Calculations on AgZn2GaS4 in I-42m with r²SCAN+U, scaled to measurement yield an energy of Mn²⁺'s emission from r2SCAN+U of 2.01 eV.